DFT results

Ba$_{2}$Au$_{4}$Ga$_{3}$Si in P$\bar{4}$m2, #115 | r2SCAN | Ba-5d N(E$_{F}$) per eV per Ba atom 0.67 | Au-5d N(E$_{F}$) per eV per Au atom 0.13 | Ga-4s N(E$_{F}$) per eV per Ga atom 0.080 | Ga-4p N(E$_{F}$) per eV per Ga atom 0.80 | Si-3p N(E$_{F}$) per eV per Si atom 0.48
beta-indium monoselenide, Ge$_\text{Se}$ | r2SCAN+rVV10, against HSE06's band edges | acceptor ionization energy 0.68 eV | energy separation between the deepest defect level and the nearest band edge 0.52 eV | photon energy ħω_max at the maximum of the defect emission band 0.43 eV | classical barrier for nonradiative carrier capture 0.18 eV
Sn$_{2}$SeS in R3m, #160 | HSE06 | theoretical minimum direct energy gap 1.19 eV | theoretical band gap including spin-orbit coupling 0.10 eV | theoretical lowest direct bandgap including spin-orbit interaction 1.05 eV
AgP$_{15}$ in P$\bar{1}$, #2, Mo$_\text{P}$ | r2SCAN+rVV10, against HSE06's band edges | depth of the donor charge transition level from the CBM 0.92 eV | acceptor ionization energy 1.06 eV | energy separation between the deepest defect level and the nearest band edge 0.73 eV
Zr5TaGe4 in P4/m | r2SCAN | abs(C$_{Q}$) for Ge 34.3 MHz | frequency of the uppermost Ge NQR line 5.68 MHz
ZnSe (zinc selenide) in R3m, #160 | r2SCAN | splitting of the top two valence bands 0.00 eV
C4H14CaN2O7 in P-1, holes | HSE06 + spin-orbit coupling | thermopower at 600 K for a doping level of 1e+18 cm⁻³ 740 μV/K | thermopower at 600 K for a doping level of 1e+19 cm⁻³ 541 μV/K | thermopower at 600 K for a doping level of 1e+20 cm⁻³ 343 μV/K | thermopower at 600 K for a doping level of 1e+21 cm⁻³ 142 μV/K
Cs$_{3}$CoI$_{5}$ in Pnma, #62 | r2SCAN+U+rVV10 | largest local spin moment inside an integration sphere 2.58 μ_B | total energy of the lowest non-AM ordering minus that of the lowest AM ordering -1.3 meV per magnetic atom
Y$_{2}$IrPt$_{3}$Ga$_{4}$ in P$\bar{4}$m2, #115 | r2SCAN | principal EFG component V$_{zz}$ at the Y site 2.57 ×10²¹ V/m² | electric field gradient asymmetry η at the yttrium nucleus 0.40
RbIrCl$_{6}$ in R$\bar{3}$m, #166 | r2SCAN+rVV10 | convex hull distance ΔE$_{hull}$ 35 meV atom⁻¹ | cohesive energy E$_{c}$ 3.09 eV per atom | ρ$_{calc}$ 3.91 g/cm3 | cohesive energy including spin-orbit coupling 2.97 eV per atom
Rh3Ge2 in Cmcm | r2SCAN | mean atoms-in-molecules (AIM) charge on Rh -0.30 e | mean atoms-in-molecules (AIM) charge on Ge 0.46 e
Tl$_{2}$BaTiS$_{4}$ in Pmn2$_{1}$, #31 | r2SCAN+rVV10 | band center ε_3d − E$_{VBM}$ of occupied Ti states -2.20 eV | number of electrons in occupied 3p states per S atom 4.8 | band center ε_3p − E$_{VBM}$ of occupied S states -2.01 eV
Ag2MgSiTe4 in I-42m | r2SCAN+rVV10 | percent expansion of the a axis for 1% volume expansion 0.31 | % change in c per 1% change in cell volume 0.37
Ca$_{2}$Sc$_{2}$Si$_{2}$O in I4/mmm, #139 | r2SCAN | mean on-site force constant Φ$_{ii}$ of Ca 67 N/m | mean on-site force constant Φ$_{ii}$ of Sc 153 N/m | mean on-site force constant Φ$_{ii}$ of Si 98 N/m | mean on-site force constant Φ$_{ii}$ of O 149 N/m
Li2ScAsSe4 in P2/m | r2SCAN | V/N 21 Å3/atom
NiGaTe$_{2}$ in I$\bar{4}$2d, #122 | r2SCAN+rVV10 | abs(C$_{Q}$) for Ga 0.853 MHz | frequency of the uppermost Ga NQR line 0.427 MHz | principal EFG component V$_{zz}$ at the Te site -22.8 ×10²¹ V/m² | electric field gradient asymmetry η at the tellurium nucleus 0.67